orthorhombic Ca1 In1 N1 Sr1 (space group Cmcm) by r²SCAN → total magnetic moment 0.00 μB per formula unit
tetragonal Ag1 Ca2 F8 La1 (space group I4/mmm) by r²SCAN → total magnetic moment 0.00 μB per formula unit
trigonal B1 I2 Zr2 (space group P-3m1) by LDA → total magnetic moment 0.00 μB per formula unit
Ba3Rh(CN)3 (space group P63/m) by r²SCAN → total magnetic moment 0.00 μB per formula unit
tetragonal Be1 Mo1 N4 Sr2 (space group I-4) by GGA-PBE → total magnetic moment 0.00 μB per formula unit
tetragonal Cd23 Mg8 Se32 Sn1 (space group P-42m) by HSEsol → total magnetic moment 0.00 μB per formula unit
hexagonal Ga2 La1 (space group P6/mmm) by r2SCAN+rVV10 → total magnetic moment 0.00 μB per formula unit
Lu4Y2O9 (space group C2/m) by r2SCAN+rVV10 → total magnetic moment 0.00 μB per formula unit